DFT results

r²SCAN+rVV10 predicts that Sr3InP3 (space group Pnma) has an energy offset between the first and second valence bands of 0.01 eV. r2SCAN predicts that Y3ScPd4 (space group Pmmm) has a spectral extent of optical hyperbolicity of 0.00 eV and a ⟨ε2^inter⟩ (800–2500 nm) of 12. HSE06 gives Zn3FeO4 (space group Amm2) a maximum absolute site-projected moment within Fe spheres of 3.30 Bohr magnetons. PBEsol predicts that TiNbGe2As2 (space group P4mm) has a lowest optical phonon frequency at Γ (imaginary shown as negative) of 110.8 cm⁻¹. r2SCAN gives Mg2Co2P (space group P4/mbm) a magnetization M of 0.00 μB per atom. r²SCAN+rVV10 gives RbLaSeS (space group R3m) (calculated at 600 K) a median heat-carrier MFP of 9.4 nm, a median group velocity vg of the heat carriers of 1.8 km/s and a thermal-conductivity-weighted median phonon lifetime of 4.9 ps. r²SCAN+rVV10 gives Sr4SnTe5 (space group I4/mmm) an average Bader volume of Sr of 20.4 Å3, an average Bader volume of Sn of 28.0 Å3 and an average Bader volume of Te of 50.3 Å3. r2SCAN gives Ti6FeCo (space group I4/mmm) a ⟨ε2^inter⟩ (800–2500 nm) of 39. r2SCAN gives CsCO2N6 (space group P21/c) a heat of formation of -0.01 eV per atom. r²SCAN+rVV10 with HSE06 band edges gives Fe(110) bonded to Ga2O3(11−20) (corundum structure) a ΦBn of 0.80 eV. r2SCAN predicts that ordered Hf0.8Ti0.2N (space group R-3m) has a bulk elastic modulus of 278 GPa. r2SCAN predicts that NiCrTe3 (space group R-3) has a V/N of 23.8 Å^3/atom. r2SCAN gives Y3Ni2Rh7 (space group R-3m) a mean net atomic charge of Y from Bader analysis of 1.73 e, a mean net atomic charge of Ni from Bader analysis of -0.11 e and a mean net atomic charge of Rh from Bader analysis of -0.71 e. r2SCAN predicts that Y3MgIr3Zn2 (space group Amm2) has a magnitude of CQ(Zn) of 6.53 MHz and a highest ν_NQR(Zn) of 1.76 MHz. r2SCAN gives BaY2NiO5 (space group Immm) a modulus of elasticity in shear of 76 GPa and an elastic modulus of 195 GPa. r2SCAN gives YTa2Ru2 (space group I4/mmm) a N(EF) with SOC of 0.62 per eV per atom and a cohesive energy including spin-orbit coupling of 6.59 eV per atom.